Computed values

Si in strained Al₃₆Ga₁₀B₂N₄₈ (ε = −1%) by HSE (32% exact exchange) with Kumagai-Oba charge correction -> ε(+/−) depth 0.166 eV, optical ionization energy E_opt 2.01 eV
LiIrIn₂ (Fm-3m) by r2SCAN -> formation energy per atom -0.40 eV/atom